Calculations on Fm-3m Ag(100) on P-3m1 SrZn2As2(10-11) with r2SCAN+rVV10 yield a shortest distance across of 2.57 Å and an interface dipole of 0.888 eV. Calculations on Sr3BiN (strontium bismuth nitride) (Pm-3m) (T/K = 600) with r2SCAN+rVV10 yield a lattice thermal conductivity of 1.5 W/(m K), an isotopically pure lattice thermal conductivity of 1.5 W/(m K), a lattice thermal conductivity in 100 nm grains of 1.3 W/(m K), a lattice thermal diffusivity of 1.0 mm²/s, an isochoric heat capacity of 1.45 MJ/(m³ K) and a heat capacity weighted anharmonic linewidth percent of frequency of 7.2. Calculations on FeCo8Ir2 intermetallic (C2/m) with r²SCAN yield a states at Fermi level with spin-orbit coupling of 0.75 per eV per atom and a cohesive energy with spin-orbit coupling of 4.93 eV/atom. Calculations on SrHg2F8 (I-4) with r²SCAN yield a bulk modulus of 38 GPa. Calculations on NdCo2B2 (neodymium cobalt boride) (I4/mmm) with r²SCAN yield a formation energy of -0.46 eV per atom. Calculations on GdAu2 intermetallic (I4/mmm) with r²SCAN yield a unscreened plasma energy of free electrons of 4.64 eV, a lowest plasmon of 11.78 eV, a sunlight absorbed by an opaque piece of 47 %, a daylight through a 10 nm film of 30 % and a mean interband ε2 from 800 to 2500 nm of 18. With r²SCAN, we obtain for Rh3PdPt3 intermetallic (R-3) a states at Fermi level with spin-orbit coupling of 1.37 per eV per atom. Calculations on BaAg2SnS4 (barium silver tin sulfide) (I222) with r²SCAN yield a Frohlich binding (hole) of 33 meV and a Frohlich binding (electron) of 27 meV.